Calculated properties

HSE gives MgCaCl4 in No. 10 a calculated smallest direct gap of 6.37 eV and a calculated E_gap with SO coupling of 6.36 eV. HSE gives Be4Si3BC3N in R3m a calculated smallest direct gap of 4.07 eV. HSE gives VAg3Se2S2 in No. 35 a calculated smallest direct gap of 1.86 eV and a calculated E_gap with SO coupling of 1.58 eV. r²SCAN gives K5RbF6 in No. 12 a calculated smallest direct gap of 6.80 eV. HSE gives Na3RuBr7 in Cm a calculated smallest direct gap of 1.64 eV. HSE predicts that Pr2O2S in No. 194 (remark: 4f levels left out) has a calculated smallest direct gap of 4.18 eV. HSE predicts that Tm2O2Se in No. 164 (remark: 4f levels left out) has a calculated smallest direct gap of 3.18 eV. HSE gives PaHg3Se2Br6 in No. 12 a calculated smallest direct gap of 0.83 eV and a calculated E_gap with SO coupling of 0.62 eV.